First-principles data

- Pd₂NiK₂O₆ in C2/m: r2SCAN+U elastic stiffness C11 217 GPa, elastic stiffness C12 72.9 GPa, elastic stiffness C13 48.8 GPa, elastic stiffness C22 209 GPa, elastic stiffness C23 43.7 GPa, elastic stiffness C33 134 GPa
- Rb3Au7 in Cmmm: r2SCAN meta-GGA elastic stiffness C44 31.6 GPa, elastic stiffness C55 8.5 GPa, elastic stiffness C66 20.1 GPa
- Ta₂CeBa₂N₆ in I4/mmm: r2SCAN meta-GGA elastic stiffness C11 261 GPa, elastic stiffness C12 135 GPa, elastic stiffness C13 73.9 GPa, elastic stiffness C33 170 GPa, elastic stiffness C44 45.1 GPa, elastic stiffness C66 142 GPa
- Al₃Ga₆Co₂Ba in P6/mmm: r2SCAN meta-GGA elastic stiffness C11 166 GPa, elastic stiffness C12 54.1 GPa, elastic stiffness C13 42.2 GPa, elastic stiffness C33 174 GPa, elastic stiffness C44 73.8 GPa
- Sr3Ni4Ga2 in C2/m: r2SCAN meta-GGA elastic stiffness C46 9.0 GPa
- VTi₂Hf in P4/mmm: r2SCAN meta-GGA elastic stiffness C11 178 GPa, elastic stiffness C12 81.7 GPa, elastic stiffness C13 84.8 GPa, elastic stiffness C33 156 GPa, elastic stiffness C44 67.6 GPa, elastic stiffness C66 48.1 GPa
- YZrO3 in C2: r2SCAN meta-GGA elastic stiffness C44 72.9 GPa, elastic stiffness C55 85.3 GPa, elastic stiffness C66 83.2 GPa, elastic stiffness C15 1.9 GPa, elastic stiffness C25 1.9 GPa, elastic stiffness C35 0.4 GPa
- CuS2 in Pnnm: r2SCAN meta-GGA elastic stiffness C11 159 GPa, elastic stiffness C12 78.2 GPa, elastic stiffness C13 54.0 GPa, elastic stiffness C22 116 GPa, elastic stiffness C23 65.0 GPa, elastic stiffness C33 119 GPa
- ZnAg₂Y₈ in C2/m: r2SCAN meta-GGA elastic stiffness C44 33.5 GPa, elastic stiffness C55 14.9 GPa, elastic stiffness C66 30.2 GPa, elastic stiffness C15 0.2 GPa, elastic stiffness C25 -1.3 GPa, elastic stiffness C35 -0.9 GPa
- AlV in Cmmm: r2SCAN meta-GGA elastic stiffness C11 163 GPa, elastic stiffness C12 60.2 GPa, elastic stiffness C13 111 GPa, elastic stiffness C22 178 GPa, elastic stiffness C23 60.5 GPa, elastic stiffness C33 237 GPa
- TiCrO₄ in P2/c: r2SCAN+U elastic stiffness C44 90.5 GPa, elastic stiffness C55 147 GPa, elastic stiffness C66 115 GPa, elastic stiffness C15 5.7 GPa, elastic stiffness C25 -22.9 GPa, elastic stiffness C35 -12.1 GPa
- CoSb2F12 in P-1: r2SCAN+U+rVV10 elastic stiffness C45 0.5 GPa, elastic stiffness C46 -0.5 GPa, elastic stiffness C56 -5.4 GPa